## tetragonal calcium titanate [P4/mbm, no. 127]
HSE06 hybrid DFT results
volume of the conventional unit cell (Z = 2): 111.3 Å³
volume per atom: 11.13 Å³

## rhombohedral NaIBr<sub>2</sub> [R-3m, no. 166]
HSE06 hybrid DFT results
cell volume (hexagonal axes): 463.3 Å³
number of formula units Z: 3
volume per atom: 38.61 Å³

## tetragonal RbClF [I4/mmm, no. 139]
DFT (PBEsol) results
volume of the conventional unit cell: 291.4 Å³
number of formula units Z: 4

## monoclinic LaYTl<sub>2</sub>TeS<sub>3</sub> [Pm, no. 6]
r2SCAN meta-GGA results
volume of the conventional unit cell: 243.7 Å³
number of formula units Z: 1

## orthorhombic tricopper silicide [Cmmm, no. 65]
r2SCAN+SOC results
conventional cell volume (Z = 2): 93.51 Å³

## tetragonal magnesium chromite [I4<sub>1</sub>/amd, no. 141]
rigid-ion Morse (force field) results
remark: doubtful
conventional cell volume (Z = 4): 295.5 Å³

## LaIrPb2 [Cmcm]
r2SCAN meta-GGA results
unit cell volume: 433.8 Å³
number of formula units Z: 4

## Cu3Si3B2 [R-3m]
r2SCAN meta-GGA results
unit cell volume (hexagonal axes): 328.8 Å³
number of formula units Z: 3

## hexagonal Y<sub>3</sub>RuPb<sub>3</sub>Ge<sub>2</sub> [P-62m, no. 189]
HSE06 hybrid DFT results
unit cell volume (Z = 1): 212.5 Å³
volume per atom: 23.61 Å³

## orthorhombic SiGe<sub>2</sub> [Pnnm, no. 58]
r2SCAN meta-GGA results
cell volume (Z = 2): 108.7 Å³
volume per atom: 18.11 Å³

## MgLa2MnO6 [R-3]
r2SCAN meta-GGA results
unit cell volume (hexagonal axes, 30 atoms): 349.2 Å³

## monoclinic ordered Zr<sub>0.5</sub>Ti<sub>0.5</sub>O<sub>2</sub> [Cm, no. 8]
DFT-LDA results
cell volume: 312.5 Å³
number of atoms in the cell: 24

## TiIn2 [Cmmm]
MACE-MPA-0 (machine-learned potential) results
unit-cell volume: 244.6 Å³
number of atoms in the cell: 12

## triclinic Mg<sub>15</sub>Ti<sub>16</sub>RuO<sub>48</sub> [P1, no. 1]
r2SCAN meta-GGA results
unit cell volume (80 atoms): 816.8 Å³

## rhombohedral LiPaNSe [R-3m, no. 166]
r2SCAN meta-GGA results
conventional cell volume (hexagonal axes): 427.9 Å³
number of formula units Z: 6

## tetragonal Sc<sub>5</sub>AuAl<sub>4</sub> [P4/mmm, no. 123]
PET-OMAD-S (machine-learned potential) results
volume of the conventional unit cell: 187.5 Å³
number of atoms in the cell: 10